Calculated properties

formula & space group & theory & result \\
\hline
rhombohedral LiCd2SbTe & No. 160 & r2SCAN & volume of the conventional unit cell (hexagonal axes, Z = 3) 453.4 Å³ \\
tetragonal RbAg4In8 & No. 139 & r2SCAN & volume of the conventional unit cell 613.1 Å³; number of atoms in the cell 26 \\
YTaB4 & P6/mmm & r2SCAN & volume of the conventional unit cell 61.97 Å³; number of formula units Z 1; volume per atom 10.33 Å³ \\
cubic AgBaF3 & No. 221 & PBE & volume of the conventional unit cell (5 atoms) 95.58 Å³ \\
CaCu4Al8 & I4/mmm & r2SCAN & volume of the conventional unit cell 391.3 Å³; number of formula units Z 2 \\
hexagonal VO2 (vanadium(IV) oxide) & No. 194 & r2SCAN+U & volume of the conventional unit cell 509.6 Å³; number of atoms in the cell 18 \\
double perovskite K2AgSbCl6 & - & r2SCAN & volume of the conventional unit cell 1182 Å³; number of formula units Z 4 \\
GeSbTe3 & R3m & r2SCAN+rVV10 & volume of the conventional unit cell (hexagonal axes) 451.1 Å³; number of atoms in the cell 15 \\
NiCd6 & R-3m & PET-OMat-S (machine-learned potential) & volume of the conventional unit cell (hexagonal axes) 420.2 Å³; number of atoms in the cell 21 \\
K2CsNbO4 & I-4 & MACE-MPA-0 (machine-learned potential) & volume of the conventional unit cell (Z = 2) 388.4 Å³ \\
rhombohedral BeZn6Se7 & No. 160 & HSE06 & volume of the conventional unit cell (hexagonal axes, 42 atoms) 936.3 Å³ \\
tetragonal TlCuS & No. 129 & r2SCAN+rVV10 & volume of the conventional unit cell 122.8 Å³; number of atoms in the cell 6 \\